We ran DFT (PBEsol) on Ga3Al2N3P2 (R3m) and found that its unit cell volume (hexagonal axes) is 429.8 Å³, its number of atoms in the cell is 30 and its volume per atom is 14.33 Å³.